Compound, Theory, Conventional cell volume [Å³], Number of formula units Z
L12 Ni3Sn, DFT-r2SCAN, 50.17, 1
4H-zinc sulfide, DFT (LDA), 149.3, 4